Au3NbTe4 [P-43m], temperature: 300, bands: hse06, doping: 19 by r2SCAN's bands fitted to HSE06's (with spin-orbit coupling) -> band gap of the bands used, in HSE06 with spin-orbit coupling, negative for an overlap 1.50 eV